First-principles data

MACE-MPA-0 (machine-learned potential) predicts that tetragonal ordered TiPtNiIn₀.₅Al₀.₅ in #115 (pressurized to 3 GPa) has a lowest optical-branch frequency at the BZ center (negative for an imaginary mode) of 72.53 cm-1.
EAM (force field) gives monoclinic PdPt₃Ag in #15 a lowest optical-branch frequency at the BZ center (negative for an imaginary mode) of 64.80 cm-1.
PET-MAD-S 1.6 (machine-learned potential) gives LiCaP in P4/nmm a lowest optical-branch frequency at the BZ center (negative for an imaginary mode) of 152.1 cm-1, a κl,avg (300 K) of 6.310 W/m·K, a phonon thermal conductivity perpendicular to the c-axis at room temperature of 6.674 W/m·K, a c-axis phonon thermal conductivity κph at room temperature of 5.582 W/m·K and a mean κ_lat of the monoisotopic crystal at room temperature of 6.498 W/m·K.
HSE06 hybrid DFT gives MgHgZn2Se4 in P-4m2 a lowest optical-branch frequency at the BZ center (negative for an imaginary mode) of 32.24 cm-1.